DFT results

We ran r²SCAN on Y3ZnGa3 in C2/m and found that its energy above hull is 18 meV/atom, its cohesive energy is 3.90 eV/atom, its states at Fermi level is 0.42 per eV per atom, its unenhanced Sommerfeld coefficient is 7.00 mJ/(mol K²) and its density is 5.82 g/cm³.